Simulation summary

With DFT (r2SCAN), we obtain for Ho₂Ni₂Sn in P4/mbm a hyperbolic window width of 0.00 eV and an average interband ε₂ between 800 and 2500 nm of 38.
Calculations on Ti4ZnInP2 in P-6m2 with hybrid DFT (HSE06) yield a minimum optical phonon frequency ω_min at the Γ point (imaginary modes negative) of 74.49 cm⁻¹.
Calculations on ThFeAsN in P4/nmm with DFT (r2SCAN) yield a √⟨u²⟩ per Cartesian component for Fe at 298 K of 0.094 Å and a √⟨u²⟩ per Cartesian component for As at 298 K of 0.090 Å.
With derived from DFT (r²SCAN), we obtain for delafossite SmCuO₂ (remark: 4f levels left out) a r2SCAN mean-field band gap underlying one-shot GW of 2.77 eV.
With r²SCAN+rVV10 with HSE06 band edges, we obtain for a Br dopant on a S site (BrS) in PtS₂ in R3̄m an emission linewidth at room temperature for hole capture by the 0 charge state of 0.38 eV.
Calculations on MgLa₂HfO₆ in R3̄ (in the MgLa₂GeO₆ lattice) with DFT-PBEsol yield an electron effective mass m* of 1.74 m_e.
With DFT (r2SCAN), we obtain for La₈Ag₂Ga in C2/m a mean La Bader volume of 30.5 Å^3, a mean Ag Bader volume of 34.5 Å^3 and a mean Ga Bader volume of 35.7 Å^3.
With WC+SOC, we obtain for a Hf dopant on a Cu site (HfCu) in CsCl-type PdCu (Hf doping level: 25%) (remark: doubtful: the average over energy may be far from the value at the Fermi level itself, and can even change the other way) a mean density of states in a window of roughly ±0.4 eV centred on E_F of 0.389 states/eV per atom.
With r²SCAN+rVV10, we obtain for dashkovaite (C₂H₆MgO₆) a specific heat at constant volume at 298 K of 1.22 J g⁻¹ K⁻¹.
With r²SCAN shifted to the HSE06 gap, we obtain for Rb₃Tm(BO₃)₂ in P3̄m1 a n_o(589 nm) of 1.68 and a c-axis refractive index at 589 nm of 1.63.
With hybrid DFT (HSE06), we obtain for CaTe in Pm-3m a formation energy from the elements of -1.50 eV per atom. As measured, CaTe (B1, Fm-3m) has a formation enthalpy of -263.6 kJ/mol (298.15 K).
Calculations on KCd₂Zn₂As₃ in R3̄m with r²SCAN+SOC (remark: doubtful: it includes the strain energy of another functional's geometry) yield a formation energy from the elements of -0.37 eV per atom.
With DFT (r2SCAN), we obtain for BaAu₂Ge₂ in I4/mmm an unscreened Drude plasma frequency ħω_p of 5.89 eV, a smallest eigenvalue of the unscreened plasma frequency tensor of 3.87 eV, a position of the lowest plasmon resonance of 11.57 eV, a −ε_1/ε_2 at 633 nm of 0.74 and a fraction of incident sunlight absorbed by an opaque specimen of 36 %.
Calculations on In₄S₃ in C2/m (temperature: 600, bands: hse06, carriers: holes, doping: 19) with strained cells' levels (r²SCAN, without spin-orbit coupling) yield a hole deformation potential of 2.3 eV.
Calculations on Na₂GdIO₆ in P2₁/c with DFT (r2SCAN) yield a magnetization M of 0.00 μB/atom.
With hybrid DFT (HSE06), we obtain for C₅H₉NO₂PbS in P2₁ a calculated E_gap of 4.14 eV.